Simulation summary

Task: estimate the DFT (r2SCAN) result for TbIrSi (Pnma, no. 62) (remark: 4f moments left out).
Answer: total magnetic moment per atom 0.00 Bohr magnetons per atom

Q: What does r2SCAN with spin–orbit coupling give for CsCuS4 (P212121) (remark: The holes are so heavy that they may hop rather than move in bands, which the calculation assumes)?
A: The Seebeck coefficient α at 900 K without doping is -437 uV/K.

Task: estimate the r2SCAN+rVV10 result for Cs5OsTa4OF29 (P1, no. 1).
Answer: G 8 GPa and Young's modulus 21 GPa

Task: estimate the DFT (r2SCAN) result for Zr3Zn2In (P4/mmm, no. 123).
Answer: resistivity–mean free path product along the worst axis 30.6 ×10⁻¹⁶ Ω m²

Task: estimate the hybrid DFT (HSE06) result for the Sc_Hf-Sc_Hf complex in monoclinic HfO2 (P21/c, no. 14) (remark: the host may rearrange around Sc_Hf–Sc_Hf(+2); shallow levels aren't counted).
Answer: highest stable q 2 e

Task: estimate the BLYP result for Sr3BeN2O (P4/mmm, no. 123).
Answer: E_f -1.53 eV atom⁻¹

Task: estimate the r2SCAN+rVV10 shifted to the HSE06 gap result for SrYCuTeS2 (Cmcm, no. 63).
Answer: long-wavelength index of refraction 2.52, electronic contribution to the dielectric constant 6.33, index of refraction at 589 nm 2.73, optical anisotropy Δn in the long-wavelength limit 0.093, birefringence Δn at 589 nm 0.136 and direct absorption edge (α = 1 μm⁻¹) 2.66 eV

Q: What does DFT (r2SCAN) give for CaIrAs (Cmcm, no. 63)?
A: The elastic tensor component C11 is 213 GPa, the elastic tensor component C12 is 87.6 GPa, the elastic tensor component C13 is 79.2 GPa, the elastic tensor component C22 is 140 GPa, the elastic tensor component C23 is 40.1 GPa and the elastic tensor component C33 is 264 GPa.

Task: estimate the r2SCAN with HSE06 band edges result for Vac_F in CaZnF4 (I41/a, no. 88).
Answer: ZPL for capture of a valence-band hole (initial charge state -1) 5.46 eV, relaxation energy E_rel (hole capture, initial charge -1) 2.55 eV, avg. phonon energy (h⁺ capture at q = -1) 34 meV, lower bound on the electron–phonon coupling strength (Huang–Rhys S) for hole capture at defect charge -1 76.1, classical activation energy for non-radiative capture of a hole by the defect with charge -1 0.82 eV and peak photon energy emitted if hole capture by the -1 charge state is radiative 2.90 eV

Q: What does DFT (r2SCAN) give for La3Ru3Ga (Cmcm, no. 63)?
A: The ε2^inter(0.5 eV) is 51, the ε2^inter(0.75 eV) is 48, the ε2^inter(1 eV) is 43, the ε2^inter(1.25 eV) is 39, the ε2^inter(1.5 eV) is 31 and the ε2^inter(2 eV) is 26.

Task: estimate the r2SCAN+rVV10 with HSE06 band edges result for Vac_In in InGaS3 (Cmc21, no. 36) (remark: further charges may be stable).
Answer: (2-/3-) level relative to the valence band maximum 1.89 eV and (2-/3-) level's depth below the conduction band minimum 0.88 eV

Q: What does DFT (r2SCAN) give for Ba3GaO4F (I4/mcm, no. 140)?
A: The wavenumber of the most intense infrared band is 568 cm-1, the infrared intensity IIR of the strongest IR-active phonon is 945 km/mol, the total integrated IR intensity is 5097 km/mol and the wavenumber of the highest-lying longitudinal polar phonon is 645 cm-1.

Task: estimate the DFT (r2SCAN) result for FePt3 (Pmmn, no. 59).
Answer: mean net atomic charge of Fe from Bader analysis 1.01 e and mean net atomic charge of Pt from Bader analysis -0.34 e

Q: What does DFT (r2SCAN) give for MnAu6Al (I4/mmm, no. 139)?
A: The saturation magnetization is 0.36 T and the degree of spin polarisation at the Fermi energy is -3 %.

Q: What does DFT-PBEsol give for LiAsF6 (R-3, no. 148)?
A: The elastic tensor component C33 is 52.32 GPa, the elastic tensor component C44 is 18.85 GPa, the Poisson's ratio from the Hill-averaged bulk and shear moduli is 0.125, the longitudinal wave speed cL in a polycrystal is 3.377 km/s, the shear sound speed (polycrystalline) is 2.211 km/s and the Debye temperature ΘD from the average sound velocity is 312.9 K.

Q: What does DFT (r2SCAN) give for CaIrPtSi2 (I-4m2, no. 119)?
A: The hyperbolic bandwidth is 0.00 eV and the interband ε2 averaged over 800–2500 nm is 26.

Q: What does DFT (r2SCAN) give for ordered In0.75Al0.25 (P4/mmm, no. 123)?
A: The free-carrier plasma frequency is 9.94 eV, the root mean square (RMS) electron velocity on the Fermi surface is 14.7 ×10⁵ m/s, the figure of merit ρ0λ is 7.62 ×10⁻¹⁶ Ω m², the minimum plasma energy ħω_p is 9.93 eV, the ħω_p (max) is 9.95 eV and the best-axis ρλ is 7.61 ×10⁻¹⁶ Ω m².

Q: What does DFT (r2SCAN) give for GdPd2Si2 (I4/mmm, no. 139)?
A: The dω_max/dP is 7.2 cm-1/GPa, the Grueneisen coefficient of the highest-lying vibrational mode is 2.28, the minimum Grüneisen coefficient of vibrational modes with wavenumbers of at least 50 cm-1 is 1.56 and the modulus of volume elasticity is 137 GPa.

Task: estimate the DFT (r2SCAN) result for marcasite-type NiSe2 (Pnnm, no. 58) (at 300 K).
Answer: lattice thermal conductivity 11 W/(m K), kL (no isotope scattering) 12 W/(m K), lattice thermal conductivity at a grain size of 100 nm 7.6 W/(m K), thermal diffusivity of the lattice 5.1 mm²/s, volumetric heat capacity at constant volume 2.11 MJ/(m³ K) and heat-capacity-weighted anharmonic linewidth (% of frequency) 0.71

Task: estimate the r2SCAN+rVV10 result for Sc4SnTe3 (I4/mmm) (remark: 85% if the elements aren't told apart).
Answer: percentage area of the main crystallographic form in the equilibrium habit 56 %

Task: estimate the DFT-PBEsol result for V3Fe (Pm-3n, no. 223) (wavelength: 633, thickness: 10).
Answer: plasma energy (minimum over polarisation directions) 4.29 eV, middle principal plasma frequency normalised by the highest 1, power reflection coefficient at 633 nm 71 %, LSPR quality factor −ε′/ε″ (λ = 633 nm) 0.29, perceptual lightness L* 87 and CIE a* -1

Task: estimate the r2SCAN's bands fitted to HSE06's (with spin-orbit coupling) result for CuAuAs2Te2 (P21/c, no. 14).
Answer: electronic band gap used (HSE06 hybrid functional, spin-orbit effects included) 0.61 eV

Task: estimate the DFT (r2SCAN) result for PtCrGeO6 (P42nm, no. 102).
Answer: mh (∥ ab) 1.4 mₑ and hole effective mass along the c axis 1.6 mₑ

Task: estimate the DFT (r2SCAN) result for Y3Pd12Al (P4/mmm).
Answer: ε2^inter(3 eV) 20 and ε2^inter(5 eV) 9.1

Task: estimate the DFT (r2SCAN) result for Ba6Cd2In (Fmmm, no. 69).
Answer: hyperbolic bandwidth 0.00 eV and interband ε2 averaged over 800–2500 nm 23

Task: estimate the r2SCAN+U result for Sr2UMoO6 (P21/c, no. 14).
Answer: U-projected spin moment magnitude from a calculation with spin-orbit coupling 0.91 μB, Mo-projected spin moment magnitude from a calculation with spin-orbit coupling 1.71 μB and total spin mag. moment incl. SO coupling 3.94 μB per formula unit

Task: estimate the r2SCAN shifted to the HSE06 gap result for Mg2TeO5 (C2/c, no. 15).
Answer: long-wavelength index of refraction 1.79, electronic contribution to the dielectric constant 3.21, index of refraction at 589 nm 1.82, optical anisotropy Δn in the long-wavelength limit 0.055, birefringence Δn at 589 nm 0.057 and Abbe number 45

Q: What does r2SCAN+rVV10 and HSE06 give for CsMnAs (P4/nmm, no. 129)?
A: The wavenumber of the highest-lying longitudinal polar phonon is 229 cm-1.

Q: What does rVV10 give for HfZrS2Te2 (P-3m1, no. 164) (+1.5% biaxial strain in the (0001) plane, other dimensions held) (remark: doubtful)?
A: The strain energy per atom is 4.609 meV/atom.

Q: What does r2SCAN+rVV10 give for Na3BiNp2Se6 (C2/m)?
A: The energy above the convex hull is 2 meV/atom, the cohesive energy is 4.11 eV atom⁻¹, the crystallographic density Dx is 6.37 g cm⁻³ and the formation energy per atom including spin-orbit coupling is -1.348 eV atom⁻¹.

Task: estimate the r2SCAN+rVV10 result for P6/mmm yttrium diboride (10-11)/R-3m B13C2(0001).
Answer: work of separation W_sep 4.53 J/m2, minimum interfacial distance 1.55 Å and work function difference (YB2 minus B13C2) -2.08 eV

Q: What does r2SCAN+rVV10 give for Sr2SnN (Cmcm, no. 63)?
A: The principal EFG component Vzz at the Sn site is -11.2 ×10²¹ V/m², the electric field gradient asymmetry η at the tin nucleus is 0.29, the principal EFG component Vzz at the N site is -0.72 ×10²¹ V/m², the electric field gradient asymmetry η at the nitrogen nucleus is 0.15, the absolute value of eQV_zz/h at the nitrogen nucleus is 0.354 MHz and the maximum nitrogen nuclear quadrupole resonance (NQR) frequency is 0.279 MHz.